Computed values

Compound & Symmetry & Functional & Result \\
\hline
monoclinic Co$_5$F$_{14}$ & No. 5 & r²SCAN & unit-cell volume 523.3 Å³; number of formula units Z 2 \\
tetragonal HfCuAl$_5$ & No. 123 & r2SCAN-L & unit cell volume (7 atoms) 114.3 Å³ \\
hexagonal LaAl$_2$ (lanthanum dialuminide) & No. 191 & r²SCAN & unit cell volume (3 atoms) 77.19 Å³; volume per atom 25.73 Å³ \\
orthorhombic ZrNiGe & No. 62 & PET-OMAD-S (machine-learned potential) & unit cell volume 182.6 Å³; number of formula units Z 4 \\
tetragonal Sn$_2$SiGeO$_8$ & No. 119 & r²SCAN & volume of the conventional unit cell (24 atoms) 263.8 Å³ \\
tetragonal Mg$_6$AgAl & No. 139 & r²SCAN & volume of the unit cell 330.3 Å³; number of formula units Z 2 \\
NaAlSiTe4 & I-4 & SevenNet-l3i5 (machine-learned potential) & volume of the conventional unit cell (14 atoms) 496.9 Å³ \\
YZrCu & P4/nmm & HSE06 & unit cell volume (Z = 2) 137.1 Å³ \\